{"compound": "La₃RhIn₃Sn₂", "space_group": "P-62m, hexagonal", "method": "PBEsol with spin–orbit coupling", "plasma energy [eV]": 2.4, "root mean square Fermi speed [×10⁶ m/s]": 0.43, "coupling weighted logarithmic mean phonon energy [meV]": 13, "coupling weighted root mean square phonon energy [meV]": 14, "lambda times mean square phonon energy [meV²]": 39, "phonon energy below which half of lambda lies [meV]": 13}
{"compound": "HfCuSi₂", "space_group": "P4/nmm, tetragonal", "method": "DFT-r2SCAN", "plasma energy (a) [eV]": 4.9, "plasma energy (c) [eV]": 3.7}
{"compound": "MgRuSn4", "space_group": "I4/mcm", "method": "DFT-r2SCAN", "plasma energy [eV]": 2.5, "root mean square Fermi speed [×10⁶ m/s]": 0.45, "coupling weighted logarithmic mean phonon energy [meV]": 14, "coupling weighted root mean square phonon energy [meV]": 17, "lambda times mean square phonon energy [meV²]": 75, "phonon energy below which half of lambda lies [meV]": 16}
{"compound": "Ti₄CN₃", "space_group": "P2/c, monoclinic", "method": "DFT-PBEsol", "plasma energy [eV]": 5.5, "root mean square Fermi speed [×10⁶ m/s]": 0.55, "states of both spins at Fermi level [per eV per atom]": 0.37, "electron phonon coupling lambda": 0.50, "transport electron phonon coupling": 0.61, "phonon energy below which half of the transport coupling lies [meV]": 38}
{"compound": "BaIr₂B₂", "space_group": "I4/mmm, tetragonal", "method": "DFT-r2SCAN", "plasma energy [eV]": 3.2, "root mean square Fermi speed [×10⁶ m/s]": 0.57, "states of both spins at Fermi level [per eV per atom]": 0.22, "electron phonon coupling lambda": 0.30, "transport electron phonon coupling": 0.30, "phonon energy below which half of the transport coupling lies [meV]": 23}
{"compound": "D022 TaNi₃", "method": "DFT-r2SCAN", "plasma energy (a) [eV]": 4.5, "plasma energy (c) [eV]": 4.1}
{"compound": "WCo₃", "space_group": "P-6m2, hexagonal", "method": "DFT-PBEsol", "plasma energy (carriers by spin, each) [eV]": 3.3, "states at Fermi level (carriers by spin, each) [per eV per atom]": 0.52, "electron phonon coupling lambda (carriers by spin, each)": 0.73, "transport electron phonon coupling (carriers by spin, each)": 0.66}
{"compound": "La₃Ga", "space_group": "Pm-3m, cubic", "method": "DFT-r2SCAN", "plasma energy [eV]": 4.3, "root mean square Fermi speed [×10⁶ m/s]": 0.36, "coupling weighted logarithmic mean phonon energy [meV]": 5.2, "coupling weighted root mean square phonon energy [meV]": 6.3, "lambda times mean square phonon energy [meV²]": 150, "phonon energy below which half of lambda lies [meV]": 4.7}
{"compound": "Ni₂SbTe₂", "space_group": "P6₃/mmc, hexagonal", "method": "PBEsol with spin–orbit coupling", "plasma energy [eV]": 3.9, "root mean square Fermi speed [×10⁶ m/s]": 0.51, "coupling weighted logarithmic mean phonon energy [meV]": 12, "coupling weighted root mean square phonon energy [meV]": 16, "lambda times mean square phonon energy [meV²]": 65, "phonon energy below which half of lambda lies [meV]": 12}
{"compound": "TaV₄W", "space_group": "F-43m, cubic", "method": "PBEsol with spin–orbit coupling", "plasma energy [eV]": 3.5, "root mean square Fermi speed [×10⁶ m/s]": 0.49, "states of both spins at Fermi level [per eV per atom]": 0.27, "electron phonon coupling lambda": 0.14, "transport electron phonon coupling": 0.15, "phonon energy below which half of the transport coupling lies [meV]": 32}
{"compound": "La8As4Se3S", "space_group": "R-3m", "method": "DFT-r2SCAN", "plasma energy [eV]": 3.9, "root mean square Fermi speed [×10⁶ m/s]": 0.67, "coupling weighted logarithmic mean phonon energy [meV]": 15, "coupling weighted root mean square phonon energy [meV]": 16, "lambda times mean square phonon energy [meV²]": 66, "phonon energy below which half of lambda lies [meV]": 14}
{"compound": "Lu₃BC₃", "space_group": "Cmcm, orthorhombic", "method": "DFT-r2SCAN", "plasma energy [eV]": 2.1, "root mean square Fermi speed [×10⁶ m/s]": 0.46, "coupling weighted logarithmic mean phonon energy [meV]": 32, "coupling weighted root mean square phonon energy [meV]": 46, "lambda times mean square phonon energy [meV²]": 430, "phonon energy below which half of lambda lies [meV]": 40}
{"compound": "Nb3Si2", "space_group": "P4/mbm", "method": "DFT-r2SCAN", "plasma energy [eV]": 4.1, "root mean square Fermi speed [×10⁶ m/s]": 0.39, "coupling weighted logarithmic mean phonon energy [meV]": 20, "coupling weighted root mean square phonon energy [meV]": 24, "lambda times mean square phonon energy [meV²]": 390, "phonon energy below which half of lambda lies [meV]": 20}
{"compound": "Ti₃Ir₂Ga₃", "space_group": "P-62m, hexagonal", "method": "PBEsol with spin–orbit coupling", "plasma energy [eV]": 2.1, "root mean square Fermi speed [×10⁶ m/s]": 0.29, "coupling weighted logarithmic mean phonon energy [meV]": 18, "coupling weighted root mean square phonon energy [meV]": 21, "lambda times mean square phonon energy [meV²]": 140, "phonon energy below which half of lambda lies [meV]": 18}
{"compound": "YRhGa", "space_group": "Pnma, orthorhombic", "method": "DFT-r2SCAN", "plasma energy [eV]": 3.7, "root mean square Fermi speed [×10⁶ m/s]": 0.41, "states of both spins at Fermi level [per eV per atom]": 0.58, "electron phonon coupling lambda": 0.58, "transport electron phonon coupling": 0.58, "phonon energy below which half of the transport coupling lies [meV]": 12}
{"compound": "CaLaPtZn", "space_group": "Amm2, orthorhombic", "method": "PBEsol with spin–orbit coupling", "plasma energy [eV]": 3.0, "root mean square Fermi speed [×10⁶ m/s]": 0.36, "states of both spins at Fermi level [per eV per atom]": 0.65, "electron phonon coupling lambda": 0.57, "transport electron phonon coupling": 0.48, "phonon energy below which half of the transport coupling lies [meV]": 8.8}
{"compound": "BaCuAl₆", "space_group": "P4/mmm, tetragonal", "method": "DFT-r2SCAN", "plasma energy (a) [eV]": 5.1, "plasma energy (c) [eV]": 3.1}
{"compound": "CoPt8", "space_group": "I4/mmm", "method": "DFT-PBEsol", "plasma energy (carriers by spin, majority) [eV]": 4.9, "states at Fermi level (carriers by spin, majority) [per eV per atom]": 0.53, "electron phonon coupling lambda (carriers by spin, majority)": 0.30, "transport electron phonon coupling (carriers by spin, majority)": 0.30, "plasma energy (carriers by spin, minority) [eV]": 4.2, "states at Fermi level (carriers by spin, minority) [per eV per atom]": 1.02}
{"compound": "hexagonal close-packed osmium", "method": "PBEsol with spin–orbit coupling", "plasma energy [eV]": 8.1, "root mean square Fermi speed [×10⁶ m/s]": 0.76, "states of both spins at Fermi level [per eV per atom]": 0.60, "electron phonon coupling lambda": 0.40, "transport electron phonon coupling": 0.45, "phonon energy below which half of the transport coupling lies [meV]": 20, "observed": "electron–phonon coupling constant 0.4"}
{"compound": "Ir₂B₃", "space_group": "P6₃/mmc, hexagonal", "method": "PBEsol with spin–orbit coupling", "plasma energy [eV]": 4.0, "root mean square Fermi speed [×10⁶ m/s]": 0.54, "coupling weighted logarithmic mean phonon energy [meV]": 13, "coupling weighted root mean square phonon energy [meV]": 26, "lambda times mean square phonon energy [meV²]": 450, "phonon energy below which half of lambda lies [meV]": 11}
{"compound": "MgPt5As", "space_group": "P4/mmm", "method": "PBEsol with spin–orbit coupling", "plasma energy [eV]": 3.7, "root mean square Fermi speed [×10⁶ m/s]": 0.42, "states of both spins at Fermi level [per eV per atom]": 0.46, "electron phonon coupling lambda": 0.24, "transport electron phonon coupling": 0.26, "phonon energy below which half of the transport coupling lies [meV]": 12}
{"compound": "ThNi₂B₂C", "space_group": "I4/mmm, tetragonal", "method": "DFT-r2SCAN", "plasma energy [eV]": 5.3, "root mean square Fermi speed [×10⁶ m/s]": 0.48, "states of both spins at Fermi level [per eV per atom]": 0.54, "electron phonon coupling lambda": 0.78, "transport electron phonon coupling": 0.83, "phonon energy below which half of the transport coupling lies [meV]": 19}
{"compound": "Ir₅Sn₇", "space_group": "I4mm, tetragonal", "method": "PBEsol with spin–orbit coupling", "plasma energy (a) [eV]": 2.5, "plasma energy (c) [eV]": 2.2}
{"compound": "BaNi₂Si", "space_group": "Pmmn, orthorhombic", "method": "DFT-r2SCAN", "plasma energy (a) [eV]": 4.3, "plasma energy (b) [eV]": 4.4, "plasma energy (c) [eV]": 1.4}
{"compound": "TiOsP", "space_group": "P-62m, hexagonal", "method": "PBEsol with spin–orbit coupling", "plasma energy [eV]": 2.7, "root mean square Fermi speed [×10⁶ m/s]": 0.22, "coupling weighted logarithmic mean phonon energy [meV]": 13, "coupling weighted root mean square phonon energy [meV]": 19, "lambda times mean square phonon energy [meV²]": 440, "phonon energy below which half of lambda lies [meV]": 11}
{"compound": "hexagonal tungsten carbide", "space_group": "P-6m2, hexagonal", "method": "PBEsol with spin–orbit coupling", "plasma energy [eV]": 3.0, "root mean square Fermi speed [×10⁶ m/s]": 0.49, "coupling weighted logarithmic mean phonon energy [meV]": 42, "coupling weighted root mean square phonon energy [meV]": 59, "lambda times mean square phonon energy [meV²]": 530, "phonon energy below which half of lambda lies [meV]": 67}
{"compound": "CaGe", "space_group": "Cmcm, orthorhombic", "method": "DFT-r2SCAN", "plasma energy [eV]": 3.0, "root mean square Fermi speed [×10⁶ m/s]": 0.51, "coupling weighted logarithmic mean phonon energy [meV]": 16, "coupling weighted root mean square phonon energy [meV]": 19, "lambda times mean square phonon energy [meV²]": 95, "phonon energy below which half of lambda lies [meV]": 18}
{"compound": "AgAl₂", "space_group": "P-3m1, trigonal", "method": "DFT-r2SCAN", "plasma energy [eV]": 8.1, "root mean square Fermi speed [×10⁶ m/s]": 1.28, "states of both spins at Fermi level [per eV per atom]": 0.25, "electron phonon coupling lambda": 0.31, "transport electron phonon coupling": 0.29, "phonon energy below which half of the transport coupling lies [meV]": 23}
{"compound": "platinum digermanide (PtGe₂)", "space_group": "Pnnm, orthorhombic", "method": "DFT-r2SCAN", "plasma energy [eV]": 4.3, "root mean square Fermi speed [×10⁶ m/s]": 0.62, "states of both spins at Fermi level [per eV per atom]": 0.33, "electron phonon coupling lambda": 0.45, "transport electron phonon coupling": 0.45, "phonon energy below which half of the transport coupling lies [meV]": 12}
{"compound": "LuPtIn", "space_group": "P-62m", "method": "PBEsol with spin–orbit coupling", "plasma energy (a) [eV]": 2.8, "plasma energy (c) [eV]": 4.8}
{"compound": "Ni2Ga2Al", "space_group": "P-3m1", "method": "DFT-r2SCAN", "plasma energy [eV]": 5.6, "root mean square Fermi speed [×10⁶ m/s]": 0.80, "coupling weighted logarithmic mean phonon energy [meV]": 21, "coupling weighted root mean square phonon energy [meV]": 24, "lambda times mean square phonon energy [meV²]": 99, "phonon energy below which half of lambda lies [meV]": 22}
{"compound": "CrB-type HfAl", "method": "DFT-r2SCAN", "plasma energy [eV]": 4.8, "root mean square Fermi speed [×10⁶ m/s]": 0.57, "states of both spins at Fermi level [per eV per atom]": 0.51, "electron phonon coupling lambda": 0.43, "transport electron phonon coupling": 0.51, "phonon energy below which half of the transport coupling lies [meV]": 12}